| compound | space group | case | method | lowest Γ-point phonon frequency excluding acoustic modes (imaginary reported as negative) [cm-1] | mean electronic dielectric constant ε_∞ | n_∞ (orientational average) |
|---|---|---|---|---|---|---|
| CdNa2S4Sn | I-4, #82 | under +3.38% shear between [110] and [001] | DFT-PBEsol | 67.28 | 4.639 | 2.154 |